Simulation summary

formula & symmetry & case & method & result \\
\hline
body-centered cubic elemental thallium(110) surface & - & Tl termination above Tl & r2SCAN & mean of the two principal surface stresses (tension positive) 0.9 N/m \\
tetragonal La$_2$GeMoO$_8$ & I$\bar{4}$, tetragonal & +2.4% biaxial strain in the (001) plane, other dimensions held & optB88-vdW & calculated band gap 2.5 eV \\
UTiBr6 & C2/m & - & r²SCAN+U+rVV10 & average electron effective mass 2.30 m_0 \\
tetragonal germanium ditelluride (GeTe$_2$) & I$\bar{4}$2d, tetragonal & at 600 K & r²SCAN+rVV10 & phonon frequency at which cumulative κ$_{lat}$ reaches 50% of the total 29 cm⁻¹; phonon frequency at which cumulative κ$_{lat}$ reaches 90% of the total 80 cm⁻¹ \\
zinc tin trioxide (ZnSnO$_3$) & - & two-dimensional crystal, two layers, parallel, O over a deeper O & r²SCAN+D3(BJ) & bilayer binding energy 0.466 J m-2 \\
GdIrI6 & C2 & - & r²SCAN+rVV10 & d$_{NN}$(Ir–I) 2.70 Å; d$_{NN}$(Gd–I) 3.02 Å \\
triclinic C$_4$H$_3$Cl$_4$O$_4$Rb & P$\bar{1}$, triclinic & - & r²SCAN+rVV10 & effective hole mass 2° away from the [01$\bar{1}$] direction 7.3 m_0; effective hole mass 17° away from the [110] direction 14 m_0; effective hole mass 27° away from the [1$\bar{1}$$\bar{1}$] direction 25 m_0 \\
PtAgCu6 & P4/mmm & - & LDA & density of states N(E) averaged over approximately E$_F$ ± 0.2 eV 0.259 states/eV per atom \\